[DFT-r2SCAN] MoTa2W3 (space group P2/m): average nearest-neighbor distance at the 8-coordinate Mo site = 2.756 Å